[r2SCAN+rVV10] In(101) on CaZrO3(001) (orthorhombic perovskite structure) (remark: this method failed a lab check: a work of adhesion's change between two substrates): work of separation = 0.73 J/m², work of adhesion (at most twice the metal's surface energy) = 0.73 J/m², contact angle = 66 degrees
[r2SCAN+rVV10] orthorhombic W₂C (010) grown on monoclinic Nb₂Se (001): work of separation = 2.87 J/m², shortest distance across = 2.13 Å, contact potential = 1.13 eV
[r2SCAN+rVV10] rhombohedral LaAlO₃ (101̄4) grown on tetragonal Si₃Ge (112) [diamond structure (110)]: work of separation = 2.08 J/m², shortest distance across = 1.74 Å, interface dipole = -2.56 eV
[r2SCAN+rVV10] cubic TiN (100) grown on orthorhombic CsS (010) (remark: this method failed a lab check: work of separation): work of separation = 0.441 J/m²
[r2SCAN+rVV10] Pnnm Pd2B(110) on P-421m BaSe3(100) (remark: this method failed a lab check: work of separation): work of separation = 1.52 J/m²
[r2SCAN+rVV10] Cmcm V2B3(010) on Pm-3m FeCo(110): work of separation = 4.65 J/m², shortest distance across = 2.29 Å, contact potential = -0.738 eV
[r2SCAN+rVV10] tetragonal YSi₂ (001) grown on perovskite CaSnO₃ (010) (remark: this method failed a lab check: work of separation): work of separation = 2.29 J/m²
[r2SCAN+rVV10] cubic LaS (100) grown on tetragonal NbPd₃ (001): work of separation = 2.03 J/m², shortest distance across = 2.60 Å, contact potential = -2.38 eV
[r2SCAN+rVV10] hexagonal Ru (0001) grown on tetragonal FePd (101): work of separation = 4.74 J/m², shortest distance across = 2.64 Å, contact potential = 0.45 eV
[r2SCAN+rVV10] fcc Al (100) grown on cubic BaS (100) (remark: this method failed a lab check: work of separation): work of separation = 0.564 J/m²
[r2SCAN+rVV10] cubic HfC (100) grown on hexagonal Hf (101̄0): work of separation = 3.32 J/m², shortest distance across = 2.24 Å, contact potential = 0.204 eV
[r2SCAN+rVV10] orthorhombic Pd₂B (110) grown on orthorhombic BaH₂ (001) (remark: this method failed a lab check: work of separation): work of separation = 1.96 J/m²
[r2SCAN+rVV10] tetragonal YSi₂ (001) grown on bcc Na (100): work of separation = 0.973 J/m², shortest distance across = 2.79 Å, contact potential = 1.84 eV
[r2SCAN+rVV10] cubic LaZn (110) grown on orthorhombic CoAsS (010) (remark: this method failed a lab check: work of separation): work of separation = 2.10 J/m²
[r2SCAN+rVV10] TiSi₂ (001) [Fddd] grown on cubic CaO (100) (remark: this method failed a lab check: work of separation): work of separation = 0.911 J/m²
[r2SCAN+rVV10] P4/nmm ZrS(001) on P63/mmc BN(0001) (remark: this method failed a lab check: work of separation): work of separation = 0.377 J/m²
[r2SCAN+rVV10] SnO₂ (100)/Bi (0001) interface (remark: this method failed a lab check: a work of adhesion's change between two substrates): work of separation = 0.52 J/m², work of adhesion (at most twice the metal's surface energy) = 0.52 J/m², contact angle = 48 degrees
[r2SCAN+rVV10] Al-terminated Ti₂AlN (0001)/Sr (111) interface: work of separation = 1.67 J/m², contact angle = 0 degrees, spacing = 2.69 Å
[r2SCAN+rVV10] rutile IrO₂ (101) grown on D03 LaMg₃ (111), lattice match 2: work of separation = 4.72 J/m², shortest distance across = 1.90 Å, contact potential = 1.90 eV
[r2SCAN+rVV10] cubic Nb₃Sn (100) grown on monoclinic HfZrO₄ (001) [ferroelectric hafnia (100)] (remark: this method failed a lab check: work of separation): work of separation = 2.45 J/m²
[r2SCAN+rVV10] tetragonal MnO₂ (110) grown on TiO₂ (110) [P4₂/mnm], lattice match 2: work of separation = 2.43 J/m², shortest distance across = 1.88 Å, interface dipole = 0.611 eV
[r2SCAN+rVV10] trigonal CaMg₂Bi₂ (0001) grown on monoclinic Ta₂O₅ (100): work of separation = 0.785 J/m², shortest distance across = 2.04 Å, interface dipole = -0.386 eV
[r2SCAN+rVV10] orthorhombic CaTiO₃ (010) grown on kesterite Cu₂ZnSnS₄ (100): work of separation = 0.707 J/m², shortest distance across = 1.69 Å, interface dipole = -2.79 eV
[r2SCAN+rVV10] cubic BaTe (100) grown on aragonite-type NdBO₃ (101): work of separation = 1.12 J/m², shortest distance across = 2.78 Å, interface dipole = 0.58 eV